Simulation summary

According to r²SCAN+rVV10, amorphous 32.5Sc2O3–39.7ZrO2–27.8HfO2 (mol%) (remark: a learned potential made the glass) has a density of 5.62 g/cm³. At the r²SCAN+U level, monoclinic LiVP2O7 [P21, no. 4] shows a mean phonon frequency (Li) of 362 cm-1, a mean phonon frequency (V) of 301 cm-1, a mean phonon frequency (P) of 645 cm-1 and a mean phonon frequency (O) of 529 cm-1. According to r²SCAN and r²SCAN+rVV10, triclinic RbSbS2 [P-1, no. 2] has a static dielectric constant of 19.4. At the DFT (r2SCAN) level, hexagonal Mn4NiC2As [P-6m2, no. 187] (remark: doubtful) shows a volume of 11.1 Å³/atom. According to DFT (r2SCAN), monoclinic LiH3As2O7 [C2/m, no. 12] has a vibrational free energy (50 K) of 133 meV/atom, a vibrational free energy (100 K) of 132 meV/atom, a vibrational free energy (200 K) of 126 meV/atom, a vibrational free energy (298 K) of 114 meV/atom, a vibrational free energy (600 K) of 51 meV/atom and a vibrational free energy (1000 K) of -82 meV/atom. According to r²SCAN+rVV10, monoclinic Tl2ZrBr4Cl2 [C2/m, no. 12] has an electron effective mass of 1.60 m_e. At the r²SCAN+rVV10 level, monoclinic Mn2PtSe6 [C2/m, no. 12] (at 600 K) shows a lattice thermal conductivity of 8.0 W/(m K), an isotopically pure lattice thermal conductivity of 8.1 W/(m K), a lattice thermal conductivity in 100 nm grains of 5.3 W/(m K), a lattice thermal diffusivity of 4.3 mm²/s, an isochoric heat capacity of 1.85 MJ/(m³ K) and a heat capacity weighted anharmonic linewidth percent of frequency of 1.3. According to a dielectric-dependent hybrid+SOC, the AgNbO3/CaHfO3 heterojunction on AgNbO3(001) has a hole barrier from the first layer into the second of 1.17 eV, a calculated first layer's gap of 2.26 eV and a calculated second layer's gap of 6.72 eV.